Simulation summary

| Formula | Space group | Method | Remark | Result | measured |
|---|---|---|---|---|---|
| Rb8At3Br4 | #12 | r2SCAN+rVV10 | - | E_hull 48 meV/atom; ρ_calc 3.68 g/cm3; formation energy with SOC -1.569 eV atom⁻¹ | - |
| SrCuCr2O8 | #2 | DFT (r2SCAN) | - | E_hull 61 meV/atom; cohesive energy (E_coh) 4.89 eV atom⁻¹; ρ_calc 4.26 g/cm3 | - |
| Yb2(C3H2O6)3·6H2O | #155 | r2SCAN+rVV10 | - | E_hull 62 meV/atom; cohesive energy (E_coh) 4.79 eV atom⁻¹; ρ_calc 2.70 g/cm3; formation energy with SOC -1.322 eV atom⁻¹ | - |
| cubic BaSnO3 | - | DFT (r2SCAN) | - | E_hull 0.0 meV/atom; cohesive energy (E_coh) 5.23 eV atom⁻¹; ρ_calc 7.16 g/cm3; formation energy with SOC -2.458 eV atom⁻¹ | density = 7.24 g/cm³ |
| Ba3Ti3O8 | #2 | r2SCAN+U | - | E_hull 23 meV/atom; ρ_calc 5.72 g/cm3 | - |
| MgZn2Ti3O8 | C2/m | r2SCAN+U | - | E_hull 32 meV/atom; ρ_calc 4.66 g/cm3 | - |
| Cs2Sr2(CO3)3 | I213 | DFT (r2SCAN) | - | E_hull 2 meV/atom; cohesive energy (E_coh) 5.58 eV atom⁻¹; ρ_calc 4.05 g/cm3 | - |
| C12H16O4 | #2 | r2SCAN+rVV10 | - | E_hull 183 meV/atom; cohesive energy (E_coh) 4.71 eV atom⁻¹; ρ_calc 1.39 g/cm3 | - |
| orthoferrite TmFeO3 | - | r2SCAN+U | 4f levels left out | E_hull 0.0 meV/atom; ρ_calc 8.27 g/cm3; net magnetic moment excluding 4f moments 0.00 μB per formula unit | density = 8.15 g/cm³ (orthorhombic perovskite) |
| KMgScCl6 | #163 | r2SCAN+rVV10 | - | E_hull 0.0 meV/atom; cohesive energy (E_coh) 4.04 eV atom⁻¹; ρ_calc 2.19 g/cm3 | - |
| TiVO3 | #148 | r2SCAN+U | - | E_hull 0.0 meV/atom; ρ_calc 4.65 g/cm3 | - |
| PbTcI6 | #12 | r2SCAN+rVV10 | - | E_hull 68 meV/atom; cohesive energy (E_coh) 2.65 eV atom⁻¹; ρ_calc 4.97 g/cm3; formation energy with SOC -0.304 eV atom⁻¹ | - |
| PtP2S6 | #146 | r2SCAN+rVV10 | - | E_hull 8 meV/atom; cohesive energy (E_coh) 3.82 eV atom⁻¹; ρ_calc 4.01 g/cm3; formation energy with SOC -0.297 eV atom⁻¹ | - |
| BaBiO2Cl | #63 | DFT (r2SCAN) | - | E_hull 0.0 meV/atom; cohesive energy (E_coh) 4.50 eV atom⁻¹; ρ_calc 6.22 g/cm3; formation energy with SOC -2.162 eV atom⁻¹ | - |
| Co2CrV3(PO4)6 | #1 | r2SCAN+U | - | E_hull 10 meV/atom; ρ_calc 3.47 g/cm3 | - |
| Cs3H2Br | #164 | r2SCAN+rVV10 | - | E_hull 32 meV/atom; cohesive energy (E_coh) 2.27 eV atom⁻¹; ρ_calc 3.67 g/cm3 | - |
| LaMn2CmO6 | #26 | r2SCAN+U | - | E_hull 5 meV/atom; ρ_calc 8.08 g/cm3; total magnetization 1 μB per formula unit; formation energy with SOC -2.937 eV atom⁻¹ | - |
| TiRuOsSi | F-43m | DFT (r2SCAN) | - | E_hull 0.0 meV/atom; cohesive energy (E_coh) 6.78 eV atom⁻¹; ρ_calc 11.39 g/cm3; formation energy with SOC -0.824 eV atom⁻¹ | - |
| Rb2Au2ZrSe4 | #21 | r2SCAN+rVV10 | - | E_hull 46 meV/atom; cohesive energy (E_coh) 3.94 eV atom⁻¹; ρ_calc 6.28 g/cm3; formation energy with SOC -1.038 eV atom⁻¹ | - |
| CrB2O4 | #15 | r2SCAN+U | - | E_hull 70 meV/atom; ρ_calc 3.92 g/cm3 | - |
| KBa2Ni2F9 | #160 | r2SCAN+U | - | E_hull 9 meV/atom; ρ_calc 5.04 g/cm3 | - |
| K2NaCo2F7 | #5 | r2SCAN+U | - | E_hull 52 meV/atom; ρ_calc 3.40 g/cm3 | - |
| CeYH2I4 | #187 | r2SCAN+rVV10 | - | E_hull 7 meV/atom; cohesive energy (E_coh) 3.80 eV atom⁻¹; ρ_calc 5.52 g/cm3; formation energy with SOC -1.386 eV atom⁻¹ | - |
| Rb2Ce2MnSe6 | #12 | r2SCAN+rVV10 | - | E_hull 86 meV/atom; cohesive energy (E_coh) 4.31 eV atom⁻¹; ρ_calc 4.62 g/cm3 | - |